Compound, Symmetry, Method, Remark, Result
Ag2AuZn6, "C2/m, #12", r2SCAN, -, cell volume (Z = 2) 293.4 Å³
NbSb, "Cmcm, #63", r2SCAN, -, unit cell volume 494.4 Å³; number of atoms in the cell 24; volume per atom 20.60 Å³
Hf3Rh, "Fm-3m, #225", r2SCAN, -, volume of the unit cell 303.1 Å³; number of atoms in the cell 16
Mo3As, "Pm-3n, #223", PBEsol, -, unit cell volume (Z = 2) 118.3 Å³
cadmium indium selenide, "Aem2, #39", PW91, -, cell volume (28 atoms) 833.2 Å³
NaCl-type thallium bromide, -, PET-OMAD-S (machine-learned potential), -, unit cell volume (Z = 4) 281.9 Å³; volume per atom 35.24 Å³
B2 YRh, -, PBE, -, cell volume V (Z = 1) 40.48 Å³
Mg3MoO6, "R3, #146", r2SCAN, -, "volume of the conventional unit cell (hexagonal axes, Z = 3) 314.1 Å³"
Y2ZrC2N, "C2/m, #12", PET-OMat-S (machine-learned potential), -, volume of the conventional unit cell 352.3 Å³; number of atoms in the cell 24
YFe2O5, "Pbam, #55", r²SCANh, -, unit cell volume (32 atoms) 346.2 Å³
Nb4AsP3, "C2, #5", PBE, -, unit cell volume 262.2 Å³; number of formula units Z 2
CsRbTc2Cl6, "Fm-3m, #225", r2SCAN, -, unit cell volume 1144 Å³; number of formula units Z 4
bismuth, "Pnma, #62", r2SCAN, doubtful, cell volume V (4 atoms) 137.8 Å³
PbTi2SnO6, "P4/mmm, #123", MACE-MPA-0 (machine-learned potential), -, volume of the conventional unit cell (10 atoms) 124.1 Å³
Mg2Sc2N2SO, "I4/mmm, #139", HSE06, -, conventional cell volume 196.6 Å³; number of atoms in the cell 16; volume per atom 12.29 Å³
SnSO5, "C2/c, #15", PBEsol, -, unit cell volume 371.0 Å³; number of atoms in the cell 28